Computed values

tetragonal ZnVTi2 (space group P4/mmm) / r2SCAN meta-GGA / enthalpy of formation: -0.1 eV atom⁻¹
8H hexagonal perovskite Ta3Ba4LiO12 / BLYP (remark: of the electrons alone, at long wavelengths) / index of refraction (n): 2.12 / birefringence: 0.0744